DFT results

Crystal & Space group & Functional & a-axis resistivity at 300 K [μΩ·cm] & Resistivity ρc at T = 300 K [μΩ·cm] \\
\hline
FePd8 & I4/mmm & PBEsol & 6.3 & 5.7 \\